Calculated properties

r²SCAN+rVV10 predicts that orthorhombic Cu2SiSe3 in Imm2 has a unit cell volume (Z = 2) of 245.3 Å³.

WC predicts that tetragonal Cd2Zn3Te5 in I-4m2 has a unit cell volume of 624.5 Å³ and a number of atoms in the cell of 20.

PBE gives cubic Cu3AgBr4 in P-43m a unit cell volume (Z = 1) of 202.1 Å³.

r²SCAN-L predicts that trigonal SnCd2SSe2 in P3m1 has a unit cell volume (6 atoms) of 142.3 Å³.

GFN1-xTB (tight binding) predicts that rhombohedral B2NP in R3m has a unit cell volume (hexagonal axes, Z = 3) of 107.7 Å³ and a volume per atom of 8.973 Å³.

SevenNet-l3i5 (machine-learned potential) predicts that LuInAl2O6 in P-3m1 has a unit cell volume of 113.4 Å³ and a number of atoms in the cell of 10.

MACE-MPA-0 (machine-learned potential) predicts that triclinic SnGeSi2O8 in P1 has a unit cell volume of 212.4 Å³, a number of atoms in the cell of 12 and a volume per atom of 17.70 Å³.

PBEsol predicts that rhombohedral Y3ZrCo6Al2 in R3m has a unit cell volume (hexagonal axes) of 540.2 Å³, a number of atoms in the cell of 36 and a volume per atom of 15.01 Å³.

r²SCAN+rVV10 predicts that trigonal Yb4Mg2Sb2S3 in P-3m1 has a unit cell volume of 264.0 Å³, a number of atoms in the cell of 11 and a volume per atom of 24.00 Å³.

MACE-MPA-0 (machine-learned potential) predicts that hcp Y in P63/mmc has a unit cell volume of 64.87 Å³, a number of atoms in the cell of 2 and a volume per atom of 32.44 Å³.

r²SCAN+rVV10 gives triclinic Cu2Fe2WS5 in P-1 a unit cell volume (Z = 8) of 1398 Å³.

PBEsol gives orthorhombic SrAl2S2Se2 in Cccm a unit cell volume of 685.4 Å³, a number of atoms in the cell of 28 and a volume per atom of 24.48 Å³.

PBEsol+SOC predicts that orthorhombic FrHO in Cmc2_1 has a unit cell volume (Z = 4) of 223.4 Å³ and a volume per atom of 18.61 Å³.

r2SCAN gives Fe4GaAl6 in I4mm a unit cell volume of 298.8 Å³ and a number of atoms in the cell of 22.

SG4 gives TiRuIrSn in Imm2 a unit cell volume (Z = 2) of 122.8 Å³.

MACE-MPA-0 (machine-learned potential) predicts that triclinic CdB2ZrS3O3 in P1 has a unit cell volume (Z = 1) of 174.8 Å³.